r²SCAN gives BaPbCdO$_{2}$Br$_{2}$ (Cm, monoclinic) a cell volume of 347.0 Å³ and a number of formula units Z of 2.